- La$_{5}$Ni$_{6}$In$_{11}$ (space group Cmmm): r²SCAN cell volume (44 atoms) 966.2 Å³, volume per atom 21.96 Å³
- NbWSi$_{4}$ (space group F222): PBEsol unit-cell volume 333.5 Å³, number of formula units Z 4
- rhombohedral silver tantalate (space group R3c): optB86b-vdW volume of the conventional unit cell (hexagonal axes) 365.4 Å³, number of formula units Z 6, volume per atom 12.18 Å³
- RuSn$_{2}$ (space group I4/mcm): r2SCAN+rVV10 unit cell volume 232.2 Å³, number of atoms in the cell 12
- K$_{2}$Li$_{8}$NbVO$_{10}$ (space group P1): PBEsol conventional cell volume (22 atoms) 232.9 Å³, volume per atom 10.59 Å³
- In$_{4}$Sb$_{3}$P (space group Cm): HSE06 cell volume V 520.0 Å³, number of formula units Z 2
- NaLiHgTe$_{2}$ (space group I$\bar{4}$m2): LDA unit cell volume 268.8 Å³, number of atoms in the cell 10
- Cs$_{2}$RbCrF$_{6}$ (space group Fm$\bar{3}$m): PET-OMat-S (machine-learned potential) cell volume V 818.8 Å³, number of formula units Z 4
- InGa$_{2}$B$_{2}$As$_{5}$ (space group R3m): SCAN+rVV10 unit cell volume (hexagonal axes, Z = 3) 596.2 Å³
- α-quartz SiO2 (space group P3221): rSCAN cell volume 113.2 Å³, number of atoms in the cell 9
- Hf$_{3}$Zn (space group Pmm2): vdW-DF-cx volume of the unit cell 78.92 Å³, number of atoms in the cell 4
- vanadium (space group Fddd): r2SCAN+SOC cell volume (8 atoms) 107.4 Å³